| Crystal | Symmetry | Theory | Remark | Result |
|---|---|---|---|---|
| SrZn2O3 | Cmc21 | the RPA on formation and cohesion (on r2SCAN's orbitals) | - | RPA energy of formation ΔEf -2.15 eV per atom; atomisation energy per atom within the random phase approximation (RPA) 4.00 eV per atom |
| Hf₃BC₂ | Cmcm | the RPA on formation and cohesion (on r2SCAN's orbitals) | - | RPA energy of formation ΔEf -0.95 eV per atom; atomisation energy per atom within the random phase approximation (RPA) 7.43 eV per atom |
| alpha-Ti₃AlC₂ | - | the RPA on formation and cohesion (on r2SCAN's orbitals) | from hcp Ti | RPA energy of formation ΔEf -0.825 eV per atom |